We ran r²SCAN+rVV10 on I3RhTe6 [R-3c] and found that its shear modulus is 9.2 GPa, its Young's modulus is 23.8 GPa, its Poisson ratio is 0.30, its density is 6.04 g/cm³, its hydrostatic bulk modulus is 18.4 GPa and its universal anisotropy index is 4.3.
We ran r²SCAN and r²SCAN+rVV10 on Cd4Te3S [Pmm2] (remark: signs depend on the cell's orientation) and found that its electrons' part of the Pockels coefficient (r42) is 4.15 pm/V, its electrons' part of the Pockels coefficient (r23) is 4.09 pm/V, its electrons' part of the Pockels coefficient (r51) is -3.71 pm/V, its electrons' part of the Pockels coefficient (r13) is -3.68 pm/V and its electrons' part of the Pockels coefficient (r33) is 0.14 pm/V.